DFT results

When LiSbO3 (C2/m) is calculated with HSE06, the theoretical direct band gap is 4.97 eV and the ρ is 5.05 g/cm³. We ran r2SCAN+D4 on Sb4H3Cl9 (Pm) and found that its ρ is 3.03 g/cm³ and its ΔE vs. competing phases is 84 meV/atom. We ran r2SCAN+rVV10 on AgScO2 (P6_3/mmc) and found that its ρ is 5.63 g/cm³, its ΔE vs. competing phases is -24 meV/atom and its E_coh per atom is 5.80 eV per atom. When Cs2Pt (P63/mmc) is calculated with r2SCAN+rVV10, the net magnetization is 0.00 Bohr magnetons per atom. We ran PBEsol on Li2Sn (P63/mmc) and found that its average volume per atom is 18.2 Å³ per atom. When Yb2PI (R-3m) is calculated with r2SCAN, the ρ is 7.58 g/cm³, the ΔE vs. competing phases is -25 meV/atom, the E_coh per atom is 3.77 eV per atom and the electronic DOS g(E_F) is 0.63 per eV per atom. We ran r2SCAN+U on Li2CoO3 (C2/c) and found that its average volume per atom is 8.0 Å³ per atom. When TmPd6Cu (Fm-3m) is calculated with r2SCAN, the ρ is 11.66 g/cm³, the ΔE vs. competing phases is 63 meV/atom and the electronic DOS g(E_F) is 0.81 per eV per atom. When TiCl2 (Fm-3m) is calculated with r2SCAN, the highest spin moment of any atom is 1.676 μ_B. We ran r2SCAN on SrCdGe2O6 (R3) and found that its ρ is 6.10 g/cm³, its ΔE vs. competing phases is 86 meV/atom and its E_coh per atom is 4.76 eV per atom. When the (01-11) face of Li2ThN2 (P-3m1) is calculated with r2SCAN, the surface energy per unit area is 0.80 J m⁻². We ran LAK on AgMo3 (P4/mmm) and found that its density of states N(E) averaged over approximately E_F ± 0.2 eV is 0.892 states/eV per atom and its average v_F is 3.704 10⁵ m/s.